Calculated properties

r²SCAN gives FeNi$_4$Ru (No. 2) a DOS at the Fermi level of 0.93 per eV per atom.
r²SCAN+rVV10 with HSE06 band edges gives a H interstitial ($\mathrm{H_{i}}$) in antiperovskite K$_3$OI (growth conditions most conducive to defect formation) (remark: further charges may be stable) a defect formation energy E^f for a mid-gap Fermi level of 0.03 eV.
r²SCAN predicts that Pb$_2$ZnF$_6$ (No. 138) has a Pb 6s electron count per atom (filled states) of 1.9, a band center ε_6s − E$_{VBM}$ of occupied Pb states of -4.80 eV, a Pb 6p electron count per atom (filled states) of 0.7, a band center ε_6p − E$_{VBM}$ of occupied Pb states of -3.58 eV, a Zn 3d electron count per atom (filled states) of 10 and a band center ε_3d − E$_{VBM}$ of occupied Zn states of -3.17 eV.
r²SCAN predicts that Li15Nb16O48 (R3) has a DOS at the Fermi level of 0.21 per eV per atom.
r²SCAN gives Na$_2$Hg(SO$_4$)$_2$ (No. 15) an energy separation ΔE to the next valence band of 0.00 eV.
GGA-PBEsol predicts that HgSn3Te3Se (Amm2) (on the lattice of PbSn3Te3Se) has a min. optical phonon freq. at Γ (imag. as negative) of -50.36 1/cm.
r²SCAN gives tristrontium tungstate (Sr$_3$WO$_6$) (No. 12) an electron polaron coupling constant α of 3.68, a polaron binding energy for electrons of 223 meV, a polaron mass for electrons of 2.8 m0, a Fröhlich polaron coupling constant for holes of 5.75 and an averaged LO-phonon energy E$_{LO}$ of 57 meV.
r²SCAN+rVV10 with HSE06 band edges gives XeF$_4$(11$\bar{1}$) on a hexagonal CdSe(10$\bar{1}$0) substrate a valence band offset E$_v$(XeF$_4$) − E$_v$(CdSe) of -3.54 eV and a conduction band offset E$_c$(XeF$_4$) − E$_c$(CdSe) of -0.35 eV.
r²SCAN predicts that NaYZn$_2$F$_8$ (No. 97) has a hull distance of 52 meV per atom, a cohesive energy per atom of 4.51 eV/atom and a ρ$_{calc}$ of 4.45 g/cm^3.
r²SCAN predicts that Ba$_3$AlGe$_3$ (No. 44) has a worst-axis resistivity scaling figure of merit ρ$_0$ × λ of 287 ×10⁻¹⁶ Ω m².
r²SCAN+U+rVV10 gives NaFeCl5 (C2/c) a hole effective mass m$_h$* at 3° to the [10$\bar{1}$] axis of 2.0 m0, a hole effective mass along the b axis of 6.5 m0 and a hole effective mass m$_h$* at 14° to the [101] axis of 7.7 m0.
r²SCAN gives NaCO2Cl (C2/m) a hole effective mass along the b axis of 1.6 m0 and an a-axis hole effective mass of 1.6 m0.
r²SCAN gives Mg$_2$Pt$_3$Zn (No. 164) a volume-normalised absorption cross-section of a small spherical particle in water over 400–700 nm of 21 μm²/μm³ and a volume-normalised absorption cross-section of a small spherical particle in water over 700–1350 nm of 4.4 μm²/μm³.
PET-OMat-S (machine-learned potential) gives ScTa$_6$Nb$_2$ (No. 164) (+1% [11$\bar{2}$0] uniaxial strain) a volume of 18.8 Å³/atom.
HSE predicts that KScS$_2$ (No. 166) has a computed E$_{gap}$ of 2.83 eV.
HSE06 + SOC gives electrons in Ag2GeO3 (Cmc21) a maximum PF/τ at 300 K of 2.5 ×10¹⁰ W/(m K² s), a maximum PF/τ at 600 K of 6.9 ×10¹⁰ W/(m K² s) and a maximum PF/τ at 900 K of 13 ×10¹⁰ W/(m K² s).